Calculated properties

Formula	Space group	Theory	Atomic volume [Å³/atom]
InGa2AlP4	Pmm2	DFT (r2SCAN)	22
orthorhombic SrPdCu2Si	Imm2, #44	DFT (r2SCAN)	18